Computed values

- Sr3B2S6 [C2/c, #15], Sr interstitial: r2SCAN with HSE06 band edges (remark: further charges may be stable) emission width at 300 K (hole capture at charge +1) 0.45 eV